Simulation summary

We ran r²SCAN with HSE06 band edges on interstitial H in In6TeO12 (space group R-3) (in the growth that favours it most) and found that its formation energy at the VBM for charge state +1 is -1.83 eV and its formation energy at the VBM for charge state 0 is 1.02 eV. When amorphous Ta51Nb49 oxide is calculated with r²SCAN+rVV10 (remark: a learned potential made the glass), the mass density ρm is 5.704 g/cc, the E-modulus is 80.371 GPa, the mean coordination of the cations is 5.685, the avg. bond length is 1.959 angstrom and the energy of formation from the elements is -2.925 eV atom⁻¹. We ran DFT (r2SCAN) on YTaN2 (space group P63/mmc) and found that its Y 4d PDOS at EF (states/eV/Y atom) is 0.046, its Ta 5d PDOS at EF (states/eV/Ta atom) is 0.022 and its N 2p PDOS at EF (states/eV/N atom) is 0.009. We ran DFT (r2SCAN) on Ag2F4Zn (space group Pbam) and found that its wavenumber ν̃ of the most intense IR line is 187 1/cm, its maximum IR mode intensity is 275 km/mol, its total integrated IR intensity is 1331 km/mol and its highest longitudinal-optic (LO) polar mode frequency is 426 1/cm. We ran DFT (r2SCAN) on rock-salt ScAs (space group Fm-3m) and found that its plasma frequency is 2.62 eV, its RMS Fermi velocity is 7.14 ×10⁵ m/s and its ρλ is 52.2 ×10⁻¹⁶ Ω m². When AgCu2La3 (space group P4/mmm) is calculated with DFT (r2SCAN), the ε″ (interband, 3 eV) is 8.1 and the ε″ (interband, 5 eV) is 6.7. When Ni3Si2Y (space group P6/mmm) is calculated with DFT (LDA), the near-Fermi-level density of states (DOS, window half-width ≈ 0.2 eV) is 0.778 states/eV per atom. We ran r²SCAN with hybrid band edges on an amorphous Be0.7Hf0.3O1.3 gate dielectric on gallium nitride (remark: a learned potential made the glass) and found that its hole barrier height is 1.509 eV. When Fm-3m LaH2(110) on Pm-3m UO3(110) is calculated with r²SCAN+rVV10 (remark: this method failed a lab check: work of separation), the interface separation energy is 3.75 J m-2. We ran hybrid DFT (HSE06) on the O vacancy in non-crystalline LaAlO3 (remark: this method missed its lab check; a learned potential made the glass) and found that its spread (1σ) across sites of the vertical defect level above Ev for charge +2 to +1 is 0.28 eV, its spread (1σ) across sites of the vertical defect level above Ev for charge +1 to +2 is 1.00 eV, its spread (1σ) across sites of the vertical defect level above Ev for charge +1 to 0 is 0.57 eV, its spread (1σ) across sites of the vertical defect level above Ev for charge 0 to +1 is 0.86 eV and its spread (1σ) across sites of the vertical defect level above Ev for charge -1 to 0 is 0.38 eV. When MgS/Zn0.5625Mg0.4375S0.375Se0.625 on ZnSe0.8125Te0.1875(110) is calculated with HSE06 + SOC, the conduction band discontinuity ΔEc (positive if higher in the second layer) is -0.424 eV, the valence band discontinuity ΔEv (positive if higher in the first layer) is -1.03 eV, the computed energy gap of the first layer is 4.36 eV and the computed energy gap of the second layer is 2.91 eV. When O6Sr3Te (space group R-3) is calculated with DFT (r2SCAN), the in-plane (ab) electron effective mass is 0.49 m₀ and the electron mass parallel to the c-axis is 0.67 m₀.